Calculated properties

According to r2SCAN+rVV10, a (100)-oriented orthorhombic Bi₄Ba₃Li₄ surface [Immm, No. 71] (outermost layer Bi4Ba3Li4, subsurface Bi4Ba3Li4) has an out-of-plane displacement of outer lithium atoms (positive away from the slab centre) of 0.17 Å and an out-of-plane displacement of outer bismuth atoms (positive away from the slab centre) of 0.02 Å.
According to DFT (r2SCAN), a (101)-oriented tetragonal HgCu₂CaBa₂O₆ surface [P4/mmm, No. 123] (outermost layer CuO, subsurface Ba) has an out-of-plane displacement of outer oxygen atoms (positive away from the slab centre) of 0.12 Å and an out-of-plane displacement of outer copper atoms (positive away from the slab centre) of -0.03 Å.
According to DFT (r2SCAN), the (101) surface of ThCr2Si2-type BaCo2As2 [I4/mmm] (ending in As over Co) has an out-of-plane displacement of outer arsenic atoms (positive away from the slab centre) of 0.08 Å.
At the DFT (r2SCAN) level, the (001) surface of LaP5 [P21/m] (ending in La over P) shows an out-of-plane displacement of outer lanthanum atoms (positive away from the slab centre) of -1.24 Å.
According to DFT (r2SCAN), the (01-12) surface of Ni3C [R-3c] (ending in half a plane of Ni over Ni and C) has an out-of-plane displacement of outer nickel atoms (positive away from the slab centre) of -0.16 Å.
At the DFT (r2SCAN) level, a (001)-oriented tetragonal Mn₂UGe₂ surface [I4/mmm, No. 139] (outermost layer half a layer of U, subsurface Ge) shows an out-of-plane displacement of outer uranium atoms (positive away from the slab centre) of -0.36 Å.
According to DFT (r2SCAN), a (112)-oriented alpha-Pd₃Nb surface (outermost layer Pd3Nb, subsurface Pd3Nb) has an out-of-plane displacement of outer palladium atoms (positive away from the slab centre) of 0.01 Å and an out-of-plane displacement of outer niobium atoms (positive away from the slab centre) of -0.18 Å.
At the DFT (r2SCAN) level, a (213̄4)-oriented rhombohedral GaSc₃O₆ surface [R3̄, No. 148] (outermost layer Sc₂O₃, subsurface Sc₂Ga₂O₆) shows an out-of-plane displacement of outer oxygen atoms (positive away from the slab centre) of -0.06 Å.
At the DFT (r2SCAN) level, a (101)-oriented tetragonal Rh₂SrP₂ surface [I4/mmm, No. 139] (outermost layer P, subsurface Rh) shows an out-of-plane displacement of outer phosphorus atoms (positive away from the slab centre) of 0.02 Å.
At the DFT (r2SCAN) level, a (001)-oriented tetragonal InAu₂ surface [I4/mmm, No. 139] (outermost layer Au, subsurface In) shows an out-of-plane displacement of outer gold atoms (positive away from the slab centre) of -0.24 Å.
At the r2SCAN+rVV10 level, the (130) surface of BaYAgSe2S [Cmcm] (ending in Ag over BaS) shows an out-of-plane displacement of outer silver atoms (positive away from the slab centre) of -0.30 Å.
According to DFT (r2SCAN), a (101)-oriented tetragonal Sn₂Mn₂Ba surface [I4/mmm, No. 139] (outermost layer Sn, subsurface Mn) has an out-of-plane displacement of outer tin atoms (positive away from the slab centre) of 0.00 Å.
According to DFT (r2SCAN), a (011)-oriented orthorhombic MgB₇ surface [Imma, No. 74] (outermost layer 2 B, subsurface MgB₂) has an out-of-plane displacement of outer boron atoms (positive away from the slab centre) of -0.07 Å.
At the DFT (r2SCAN) level, a (010)-oriented triclinic Na₂KP₃O₉ surface [P1̄, No. 2] (outermost layer half a layer of O, subsurface K, half a layer of O and P) shows an out-of-plane displacement of outer oxygen atoms (positive away from the slab centre) of -0.03 Å.
At the DFT (r2SCAN) level, the (101) surface of orthorhombic Sr2Si [Pnma] (ending in SrSi over Sr) shows an out-of-plane displacement of outer strontium atoms (positive away from the slab centre) of 0.23 Å and an out-of-plane displacement of outer silicon atoms (positive away from the slab centre) of -0.31 Å.
At the DFT (r2SCAN) level, the (110) surface of Bi2TeO6 [Cmce] (ending in O over Bi) shows an out-of-plane displacement of outer oxygen atoms (positive away from the slab centre) of 0.40 Å.
According to DFT (r2SCAN), a (210)-oriented NaCl-type HgSe surface (outermost layer half a layer of HgSe, subsurface HgSe) has an out-of-plane displacement of outer mercury atoms (positive away from the slab centre) of -0.12 Å and an out-of-plane displacement of outer selenium atoms (positive away from the slab centre) of 0.04 Å.
According to r2SCAN+rVV10, a (100)-oriented monoclinic NH₄SnSO₄F surface [P2₁/c, No. 14] (outermost layer F (out of HSF), subsurface Sn, H, O, NHO₂, HS (out of HSF) and H) has an out-of-plane displacement of outer fluorine atoms (positive away from the slab centre) of -0.19 Å.
According to DFT (r2SCAN), a (103)-oriented tetragonal MnTbSi surface [P4/nmm, No. 129] (outermost layer Si, subsurface Tb, Mn and Si) has an out-of-plane displacement of outer silicon atoms (positive away from the slab centre) of -0.21 Å.
According to r2SCAN+rVV10, a (001)-oriented monoclinic Al₂Ce₃I₂ surface [C2/m, No. 12] (outermost layer I, subsurface I and Ce) has an out-of-plane displacement of outer iodine atoms (positive away from the slab centre) of -0.13 Å.
At the DFT (r2SCAN) level, a (100)-oriented orthorhombic Zr₅Sb₃ surface [Pnma, No. 62] (outermost layer Zr, subsurface Zr, 2 Sb, 2 Zr, Sb and 2 Zr) shows an out-of-plane displacement of outer zirconium atoms (positive away from the slab centre) of -0.25 Å.
According to DFT (r2SCAN), a (100)-oriented rock-salt DySe surface (outermost layer DySe, subsurface DySe) has an out-of-plane displacement of outer selenium atoms (positive away from the slab centre) of 0.30 Å and an out-of-plane displacement of outer dysprosium atoms (positive away from the slab centre) of -0.20 Å.
At the DFT (r2SCAN) level, a (100)-oriented arsenopyrite-type RuSbS surface (outermost layer S, subsurface Ru) shows an out-of-plane displacement of outer sulfur atoms (positive away from the slab centre) of -0.15 Å.
At the DFT (r2SCAN) level, a (100)-oriented fcc Fe surface [Fm3̄m, No. 225] (outermost layer Fe, subsurface Fe) shows an out-of-plane displacement of outer iron atoms (positive away from the slab centre) of -0.04 Å.